Q: What does r2SCAN+rVV10 give for YCu2ScTe4 (P3m1)?
A: The rigidity modulus is 26 GPa and the tensile modulus is 69 GPa.

Q: What does r2SCAN+rVV10 give for YH2(111) on tetragonal HfO2(101) (remark: this method failed a lab check: work of separation)?
A: The ideal work of separation (W_sep) is 2.05 J/m².

Task: estimate the r2SCAN result for Y8AlSi2O16(AsO4) (P1).
Answer: crystal density 4.82 g/cm3, formation energy with respect to competing phases 35 meV/atom and cohesive energy Ec 6.76 eV per atom

Task: estimate the r2SCAN result for Mg2Rh6N (Fm-3m).
Answer: EFG tensor eigenvalue Vzz for Mg 0.00 ×10²¹ V/m², EFG tensor eigenvalue Vzz for Rh 1.05 ×10²¹ V/m², η of the EFG at Rh 0.00 and EFG tensor eigenvalue Vzz for N 0.00 ×10²¹ V/m²

Task: estimate the r2SCAN result for Mn9Bi8 (P-6m2).
Answer: ΔEf 0.00 eV per atom

Task: estimate the r2SCAN result for Nb4InZnC2 (P-6m2).
Answer: average volume per atom 15.2 Å3/atom

Q: What does r2SCAN give for Mg2Rh4Si3 (Cmce)?
A: The Rh 4d partial density of states at the Fermi level per eV per Rh atom is 0.44 and the Si 3p partial density of states at the Fermi level per eV per Si atom is 0.33.

Q: What does r2SCAN+rVV10 give for Cs2Pt3Se4 (Fmmm)?
A: The EFG tensor eigenvalue Vzz for Cs is -5.44 ×10²¹ V/m², the η of the EFG at Cs is 0.53, the magnitude of the Cs quadrupole coupling constant is 0.451 MHz, the maximum cesium nuclear quadrupole resonance (NQR) frequency is 0.094 MHz, the EFG tensor eigenvalue Vzz for Se is -5.65 ×10²¹ V/m² and the η of the EFG at Se is 0.16.

Task: estimate the r2SCAN+rVV10 with HSE06 band edges result for Mg on Sn's site in alpha-SnO (P4/nmm) (in the growth that favours it most).
Answer: formation energy E_f of the defect with charge 0 for a Fermi level at the top of the valence band 0.94 eV

Q: What does r2SCAN give for BaSrH3I (C2/m)?
A: The computed smallest valence-to-conduction band gap at the same k-point is 2.725 eV.

Task: estimate the r2SCAN+U result for Ba2Pb2YCu3O8 (P222_1).
Answer: average atomic basin volume of barium from Bader analysis 22.4 Å3, average atomic basin volume of lead from Bader analysis 23.4 Å3, average atomic basin volume of yttrium from Bader analysis 11.9 Å3, average atomic basin volume of copper from Bader analysis 12.1 Å3 and average atomic basin volume of oxygen from Bader analysis 13.2 Å3

Task: estimate the r2SCAN result for Ca5MgAg4 (P4/mmm).
Answer: Ca 3d partial density of states at the Fermi level per eV per Ca atom 0.97 and Ag 4d partial density of states at the Fermi level per eV per Ag atom 0.034

Task: estimate the r2SCAN+rVV10 result for Li3La2NpSe6 (C2/m).
Answer: electron effective mass mn* (density of states) 1.2 m_0, 300 K effective density of conduction-band states NC 3.3e+19 per cm³, energy offset of the next same-spin conduction band 0.37 eV, hole effective mass 7.2 m_0, mh* (DOS) 5.1 m_0 and effective density of states at the valence band edge at 300 K 2.9e+20 per cm³

Task: estimate the r2SCAN with HSE06 band edges result for the point defect N_O in Sr2Ti3O8 (C2/m) (Wyckoff position 4i (0.09, 0, 0.4)).
Answer: (3+/2+) defect level above the top of the valence band 1.42 eV and (3+/2+) defect level below the bottom of the conduction band 3.08 eV

Task: estimate the r2SCAN+U result for Bi3WO7 (C2).
Answer: m*h,b 2.9 m_0, hole effective mass at 9° from [10−1] 5.7 m_0 and hole effective mass at 10° from [101] 7.7 m_0

Task: estimate the r2SCAN result for CaLaMg2Sn2 (P-3m1).
Answer: average atomic basin volume of calcium from Bader analysis 15.2 Å3, average atomic basin volume of lanthanum from Bader analysis 27.1 Å3, average atomic basin volume of magnesium from Bader analysis 9.1 Å3 and average atomic basin volume of tin from Bader analysis 50.8 Å3

Task: estimate the LDA result for Cs2MgI3Cl (Immm) (remark: doubtful: it includes the strain energy of another functional's geometry).
Answer: ΔEf -1.78 eV per atom

Q: What does PBEsol give for In5AlN4Sb2 (Pmm2)?
A: The ΔEf is 0.05 eV per atom.

Task: estimate the HSE06 result for Li3TaO4 (P2/c).
Answer: ion-clamped dielectric constant 3.47, refraction index 1.86, optical anisotropy Δn 0.144, reflectance R (hν < Eg) 0.091 and electronic contribution to the polarizability 8.02 Å³ per formula unit

Q: What does HSE06 with spin–orbit coupling give for conduction-band electrons in 1:2 ordered perovskite Ba3CaNb2O9?
A: The peak relaxation-time-normalized power factor at 300 K is 26 ×10¹⁰ W/(m K² s), the peak relaxation-time-normalized power factor at 600 K is 60 ×10¹⁰ W/(m K² s) and the peak relaxation-time-normalized power factor at 900 K is 84 ×10¹⁰ W/(m K² s).

Q: What does r2SCAN give for Cs2Hg5 (C2/m)?
A: The small-sphere absorption in water over the 400–700 nm range is 21 μm²/μm³ and the small-sphere absorption in water over the 700–1350 nm range is 15 μm²/μm³.

Task: estimate the r2SCAN+rVV10 shifted to the HSE06 gap result for Cs3Sc2NpTe6 (C2/m).
Answer: long-wavelength refractive index 2.58, ion-clamped dielectric constant 6.64, real part of the complex refractive index at 589 nm 3.10, optical anisotropy Δn in the long-wavelength limit 0.231, birefringence at 589 nm 0.654 and absorption threshold for vertical transitions at α = 1 μm⁻¹ 1.82 eV

Task: estimate the r2SCAN+U result for Ag2PbFeF8 (P2/m).
Answer: effective density of states at the valence band edge at 300 K 2.9e+20 per cm³, valence-band separation Ev1 − Ev2 within the VBM spin channel 0.12 eV and depth of the opposite-spin valence-band top below the VBM 0.30 eV

Q: What does r2SCAN give for VRh8 (I4/mmm)?
A: The ΔEf is -0.19 eV per atom.